Compound & Space group & System & Method & Remark & Conduction band minimum below the vacuum level [eV] & measured \\
\hline
Ca2InNbO6 & P21/c, #14 & (010) slab, O-terminated, with O beneath, from the bulk band edges & DFT-HSE06 & - & 3.02 & - \\
NdSBr & P21/c & (100) surface, ending in Br over Nd, from the bulk band edges & DFT-HSE06 & 4f levels left out & 3.46 & - \\
dipotassium hexafluoromanganate (K2MnF6) & Fm-3m, #225 & (111) slab, K-terminated, with 3 F beneath, from the bulk band edges & r2SCAN+U & - & 4.17 & - \\
Mg3ZnTe4 & P-43m, #215 & (100) slab, terminated by a half layer of Mg, with 2 Te beneath, from the bulk band edges & DFT-HSE06 & - & 4.39 & - \\
CdBeS2 & I-42d & (110) surface, ending in S over CdBe, from the bulk band edges & DFT-r2SCAN & - & 3.42 & - \\
LuRu3O9 & P21/m, #11 & (010) slab, terminated by 0.5 O (out of LuO3), with 2 O beneath, from the bulk band edges & DFT-r2SCAN & - & 5.78 & - \\
ZnB3O4(OH)3 & P21/c, #14 & (011) slab, terminated by H (out of ZnH), with a half layer of H, O, Zn (out of ZnH) and BO2H beneath, from the bulk band edges & DFT-r2SCAN & - & 1.47 & - \\
Bi2Si3O9 & P63/m & (0001) surface, ending in Bi over 3 O, from the bulk band edges & DFT-HSE06 & - & 0.23 & - \\
BaZnP & C2/m, #12 & (010) slab, film 12.5 angstroms in thickness & r2SCAN+SOC & - & 2.50 & - \\
Sr4Ti3IrO12 & P4/m, #83 & (110) slab, terminated by 2 O, with Ti3IrO4 beneath, from the bulk band edges & DFT-r2SCAN & - & 4.97 & - \\
MgPb3SnS5 & R3m, #160 & (11-20) slab, film 4.0 angstroms in thickness & SCAN & - & 2.92 & - \\
Sb2Se2S & - & 2D slab & r2SCAN+D4 & doubtful & 4.36 & - \\
copper selenophosphate (Cu3PSe4) & Pmn21, #31 & (100) slab, terminated by a half layer of Cu2Se2, with CuPSe2 beneath, from the bulk band edges & DFT-HSE06 & - & 4.92 & - \\
hexagonal diamond elemental silicon & - & (0001) slab, Si-terminated, with Si beneath, from the bulk band edges & DFT-HSE06 & - & 3.90 & Si (diamond, Fd-3m): surface electron affinity 4.01 eV (298 K) \\
iron(II) pyroborate (Fe2B2O5) & P-1, #2 & (10-1) slab, O-terminated, with Fe, B and O beneath, from the bulk band edges & r2SCAN+U & - & 2.05 & - \\
Pr3NbO4Cl6 & P63/m, #176 & (11-20) slab, terminated by Cl (out of OCl), with Cl, Cl, Cl (out of PrCl), Pr (out of PrCl), Pr, O (out of OCl) and OCl beneath, from the bulk band edges & DFT-HSE06 & 4f levels left out & 4.85 & - \\